{"compound": "ZnSrO₂", "space_group": "R3̄m", "system": "biaxial ε_∥ = +2%, (101̄0) plane", "method": "SevenNet-0 (machine-learned potential)", "strain energy per atom [meV/atom]": 5.427, "half-trace of the in-plane stress tensor (compression negative) [GPa]": 2.182}